compound	space group	theory	result
BiRh₃	Pm3̄m	r²SCAN	nearest neighbours (Rh–Bi) 2.83 Å; nearest neighbours (Rh–Rh) 2.83 Å
CH6N6O	P21/c	r2SCAN+rVV10	nearest neighbours (H–N) 1.02 Å; nearest neighbours (C–O) 1.26 Å; nearest neighbours (N–N) 1.29 Å; nearest neighbours (C–N) 1.35 Å
Mg₂Pd₈Zn	P4/mmm	r²SCAN	nearest neighbours (Pd–Zn) 2.51 Å; nearest neighbours (Mg–Pd) 2.75 Å; nearest neighbours (Pd–Pd) 2.77 Å
Au₄TaTi	P4/mmm	r²SCAN	nearest neighbours (Ti–Au) 2.80 Å; nearest neighbours (Ta–Au) 2.85 Å
Ag6Zn7	R-3m	r²SCAN	nearest neighbours (Zn–Zn) 2.51 Å; nearest neighbours (Ag–Ag) 2.66 Å; nearest neighbours (Ag–Zn) 2.75 Å
YPdPtAl	P-3m1	r²SCAN	nearest neighbours (Pd–Al) 2.60 Å; nearest neighbours (Pt–Al) 2.61 Å; nearest neighbours (Y–Pt) 2.92 Å
BaNi₄Sn₂Sr	P6̄m2	r²SCAN	nearest neighbours (Ni–Sn) 2.54 Å; nearest neighbours (Sr–Ni) 2.95 Å; nearest neighbours (Ba–Ni) 3.11 Å
Co₃Mn₄Ni	I4/mmm	r²SCAN	nearest neighbours (Mn–Co) 2.47 Å; nearest neighbours (Mn–Ni) 2.49 Å
Eu₂N₃Si	Cmce	r²SCAN	nearest neighbours (Si–N) 1.73 Å; nearest neighbours (Eu–N) 2.45 Å
NdNiSi2	Cmcm	r²SCAN	nearest neighbours (Ni–Si) 2.30 Å; nearest neighbours (Nd–Si) 3.09 Å
YFe2As2	I4/mmm	r²SCAN	nearest neighbours (Fe–As) 2.46 Å; nearest neighbours (Y–As) 3.06 Å
Hf₃Se₂	I4/mmm	r2SCAN+rVV10	nearest neighbours (Hf–Se) 2.71 Å
Tb7RhI12	R-3	r2SCAN+rVV10	nearest neighbours (Tb–Rh) 2.68 Å; nearest neighbours (Tb–I) 3.04 Å
KLiTcCl6	P-31c	r2SCAN+rVV10	nearest neighbours (Tc–Cl) 2.36 Å; nearest neighbours (Li–Cl) 2.53 Å; nearest neighbours (K–Cl) 3.07 Å
C₃N₃S₂Ti₈	P3̄m1	r²SCAN	nearest neighbours (Ti–C) 2.09 Å; nearest neighbours (Ti–N) 2.11 Å; nearest neighbours (Ti–S) 2.47 Å
Ag₂CoF₆Mg	P2₁/c	r2SCAN+U	nearest neighbours (Mg–F) 1.98 Å; nearest neighbours (Co–F) 2.04 Å; nearest neighbours (Ag–F) 2.39 Å
LaO₃Pt	Pbcm	r²SCAN	nearest neighbours (Pt–O) 1.95 Å; nearest neighbours (La–O) 2.43 Å
AgK₄Np₃O₁₂	Im3̄m	r2SCAN+U	nearest neighbours (Np–O) 1.92 Å; nearest neighbours (Ag–O) 2.34 Å; nearest neighbours (K–O) 3.01 Å
Cl₂F₄Rb₂Te	I4/mmm	r2SCAN+rVV10	nearest neighbours (Te–F) 2.06 Å; nearest neighbours (Te–Cl) 2.61 Å; nearest neighbours (Rb–F) 2.77 Å
Au₅Ca₆Ga	Immm	r²SCAN	nearest neighbours (Ca–Au) 3.09 Å; nearest neighbours (Ca–Ga) 3.13 Å
FeO₇P₂	C2/m	r2SCAN+U	nearest neighbours (P–O) 1.50 Å; nearest neighbours (Fe–O) 1.91 Å
MgHf8	I4/mmm	r²SCAN	nearest neighbours (Hf–Hf) 3.08 Å; nearest neighbours (Mg–Hf) 3.19 Å
CaAg2Ga4	C2/m	r²SCAN	nearest neighbours (Ga–Ga) 2.59 Å; nearest neighbours (Ag–Ga) 2.66 Å; nearest neighbours (Ca–Ga) 3.12 Å
Al₂Cu₄MgV	P4/mmm	r²SCAN	nearest neighbours (Cu–Al) 2.57 Å; nearest neighbours (V–Cu) 2.57 Å; nearest neighbours (Mg–Cu) 2.61 Å